Simulation summary

| formula | symmetry | theory | remark | dissociative adsorption barrier of gas-phase H2O (MLIP, on MLIP-relaxed structures) [eV] |
|---|---|---|---|---|
| cubic Ba3Nb4O12(100) | Im-3m | PET-MAD, on structures that it relaxed and DFT didn't | on the Ba3O4 side of (100), with the saddle 0.83 eV below the gas | 0.00 |